Task: estimate the r2SCAN+rVV10 result for Pt(111) on LiTaO3(10−10) (lithium niobate structure).
Answer: spacing 1.98 Å

Task: estimate the PET-MAD-S 1.6 (machine-learned potential) result for SrAu4In2 (I4/mmm).
Answer: volume 22 Å³/atom